DFT results

formula & space group & functional & remark & result \\
\hline
corundum-type titanium(III) oxide & No. 167 & r2SCAN & - & unit cell volume (hexagonal axes, Z = 6) 309.4 Å³ \\
PtNi2Pb4 & R-3m & SevenNet-l3i5 (machine-learned potential) & - & unit cell volume (hexagonal axes) 467.1 Å³; number of atoms in the cell 21 \\
UTlO3 & No. 221 & HSE06 & - & unit cell volume 80.45 Å³; number of atoms in the cell 5; volume per atom 16.09 Å³ \\
rock-salt BaO & Fm-3m & r2SCAN & - & unit cell volume 170.5 Å³; number of atoms in the cell 8 \\
VNbMgO6 & No. 8 & PET-OMat-S (machine-learned potential) & - & unit cell volume 220.7 Å³; number of formula units Z 2; volume per atom 12.26 Å³ \\
AgCu7 & No. 123 & r2SCAN & - & unit cell volume 97.68 Å³; number of formula units Z 1; volume per atom 12.21 Å³ \\
InHgPdPt & No. 47 & SevenNet-l3i5 (machine-learned potential) & - & unit cell volume 72.47 Å³; number of atoms in the cell 4 \\
Ga2AsBi & No. 122 & PBEsol & - & unit cell volume 428.4 Å³; number of formula units Z 4; volume per atom 26.77 Å³ \\
Al2B4N5As & No. 156 & PBE+D3(BJ) & - & unit cell volume 127.7 Å³; number of atoms in the cell 12 \\
PbS2O7 & P-1 & r2SCAN+rVV10 & - & unit cell volume (20 atoms) 265.0 Å³ \\
Hg2Zn2SeTe3 & No. 25 & Stillinger-Weber (force field) & - & unit cell volume 235.2 Å³; number of formula units Z 1; volume per atom 29.40 Å³ \\
CoIrSi & No. 129 & PBEsol & - & unit cell volume 72.98 Å³; number of formula units Z 2 \\
ScNb2Zn & P4/mmm & BEEF-vdW & - & unit cell volume 72.78 Å³; number of atoms in the cell 4; volume per atom 18.20 Å³ \\
PtInSn & P4/mmm & PBEsol & - & unit cell volume 263.5 Å³; number of atoms in the cell 12 \\
Mn9Cr3Gd2As7 & No. 174 & PBE+U & - & unit cell volume (Z = 1) 313.5 Å³; volume per atom 14.93 Å³ \\
AuMnP & No. 189 & SevenNet-l3i5 (machine-learned potential) & doubtful: it relaxed to a cell whose proportions differ from the given one's by over 8% & unit cell volume (Z = 3) 146.7 Å³; volume per atom 16.30 Å³ \\